Within DFT-PBEsol, triclinic C7 Cr3 Mo3 N5 W6 (P1, #1) (ε_biax = +0.5% in the (001) plane) is found to have a calculated energy band gap of 0.00 eV.
Within DFT-PBEsol, cubic Ag1 Fe64 Si63 (Pm-3m, #221) is found to have a net magnetic moment μ of 0.00 μB/atom.
rhombohedral F1 Lu1 O3 Zr1 (R-3m, #166) was studied in DFT-r2SCAN, where its net magnetic moment μ equals 0.00 μB/atom.
Within GW (G₀W₀@PBEsol), orthorhombic Ag1 Al2 Li1 Se8 Sn2 (Imm2, #44) (+1.5% axial strain along [001] at fixed cross-section) is found to have a calculated energy band gap of 0.56 eV.
A neutral interstitial copper atom in monoclinic O8 Pt1 S2 (C2/m, #12) (33-site supercell) was studied in rVV10, where its calculated electronic gap between occupied and empty levels equals 0.532 eV.
Within r2SCAN+rVV10, BaAg2SnAs (I4mm) is found to have a C_abs/V of a small sphere in water (400–700 nm) of 15 μm²/μm³ and a C_abs/V of a small sphere in water (700–1350 nm) of 9.8 μm²/μm³.
PdAs2O6 (P-31m) (at 300 K) was studied in DFT-r2SCAN, where its lattice thermal conductivity along the a axis within a single 100 nm grain equals 14 W/m·K, its κL ∥ b (within one 100 nm grain) equals 14 W/m·K and its κL ∥ c (within one 100 nm grain) equals 7.0 W/m·K.
monoclinic N4 Sc1 Ta1 Ti2 (P2/m, #10) was studied in DFT-r2SCAN, where its plasma frequency ωp equals 6.62 eV, its rms band velocity at the Fermi level equals 6.71 ×10⁵ m/s, its λ × ρ0 equals 7.87 ×10⁻¹⁶ Ω m², its min. plasma freq. equals 6.18 eV, its maximum Drude plasma frequency equals 7.01 eV and its ρλ along the most favorable axis equals 7.22 ×10⁻¹⁶ Ω m².
Within DFT-r2SCAN, La3Ni2Cu3 (Cmcm) is found to have a real part ε1 of the complex permittivity for 633 nm light of -4.8 and an imaginary part of the dielectric constant at a wavelength of 633 nm of 19.
HfMo on amorphous ZrO2 was studied in DFT-r2SCAN (remark: a learned potential made the glass; this method failed a lab check: effective work function on HfO₂), where its WF_eff equals 3.737 eV.
monoclinic Au2 S1 Se1 (Cm, #8) was studied in r2SCAN+rVV10 and r2SCAN, where its elastic stiffness C44 equals 18.6 GPa, its elastic stiffness C55 equals 16.9 GPa, its elastic stiffness C66 equals 4.7 GPa, its elastic stiffness C15 equals -11.4 GPa, its elastic stiffness C25 equals 5.6 GPa and its elastic stiffness C35 equals -6.4 GPa.
Within r2SCAN+U, triclinic Cd1 K2 Np3 O12 (P-1, #2) is found to have a convex hull distance ΔE_hull of 100 meV/atom and a ρ_calc of 5.35 g/cc.